Simulation summary

| Formula | Space group | System | Functional | Result |
|---|---|---|---|---|
| orthorhombic Nb11Ru | Immm, No. 71 | - | DFT (r2SCAN) | interband ε2 (0.5 eV) 100; interband ε2 (0.75 eV) 43; interband ε2 (1 eV) 29; interband ε2 (1.25 eV) 26; interband ε2 (1.5 eV) 27; interband ε2 (2 eV) 26 |
| trigonal ZrTiNb2N4 | P3m1, No. 156 | neutral point defect V_N (next to 3 Nb and 3 Zr), 32-atom simulation cell | hybrid DFT (HSE06) | density of states within about 0.4 eV of the Fermi level 0.264 states/eV per atom |